KSmGeSe4 (P21) was studied in r2SCAN+rVV10 and r2SCAN, where its k²_max (thickness-shear mode) equals 0.9 %, its highest transverse thin-film piezoelectric coefficient e$_{31}$,f equals 0.14 C/m2 and its energy harvesting figure of merit in the optimum orientation equals 0.23 GPa.
Within r2SCAN+rVV10, Pb3SnTe4 (Pmn21) is found to have a NN Sn–Te separation of 2.96 Å and a NN Pb–Te separation of 3.01 Å.
Within GGA-PBEsol, TiRh4ZnCdAl (P4mm) (+2% uniaxial strain along [001]) is found to have an average volume per atom of 14.2 Å^3/atom.
BiCaCs (P4/nmm) was studied in HSE, where its theoretical smallest valence-to-conduction band separation at the same k-point equals 1.81 eV, its theoretical band gap with SOC equals 1.24 eV and its theoretical E$_{g}$^dir (with SOC) equals 1.35 eV.
A random alloy of CdSn$_{x}$Si$_{1-x}$As$_{2}$ (x = 0.65) (I$\bar{4}$2d) was studied in r2SCAN+rVV10, where its average Sn–As nearest-neighbor distance equals 2.61 Å and its average Si–As nearest-neighbor distance equals 2.38 Å.
Within r2SCAN+rVV10, Ga$_{4}$MgMnSe$_{8}$ (P$\bar{4}$) (at T = 600 K) is found to have a lattice contribution to the thermal conductivity parallel to a of 2.5 W/(m·K), a lattice contribution to the b-axis thermal conductivity of 2.5 W/(m·K) and a lattice thermal conductivity along [001] of 3.4 W/(m·K).
Within HSE06 + spin-orbit coupling, ordered Hf$_{0.5}$Ti$_{0.5}$S$_{2}$ (C2/m) is found to have an intrinsic Seebeck coefficient along the direction of highest electrical conductivity at 600 K of -347 μV K⁻¹, an intrinsic Seebeck coefficient along the direction of highest electrical conductivity at 900 K of -196 μV K⁻¹, a thermopower S at 600 K (undoped, direction of second-highest electrical conductivity) of 108 μV K⁻¹, a thermopower S at 900 K (undoped, direction of second-highest electrical conductivity) of 52 μV K⁻¹, a 600 K undoped thermopower along the axis of third-highest σ of 780 μV K⁻¹ and a 900 K undoped thermopower along the axis of third-highest σ of 632 μV K⁻¹.
YB$_{6}$(110) deposited on CaMg$_{2}$Sb$_{2}$(0001) was studied in r2SCAN+rVV10, where its minimum interfacial distance equals 2.36 Å and its potential step due to the interface dipole equals 2.18 eV.